Calculated properties

Crystal  Space group  Method  Result
KTi4C3O2  R-3m  r2SCAN  calculated density 4.51 g/cm³; energy above the lowest-energy combination of other phases 19 meV atom⁻¹; cohesion energy 6.48 eV/atom; Fermi-level density of states 0.11 per eV per atom
AlAsO3  P21/c  r²SCAN+rVV10  calculated density 3.66 g/cm³; energy above the lowest-energy combination of other phases 75 meV atom⁻¹; cohesion energy 5.33 eV/atom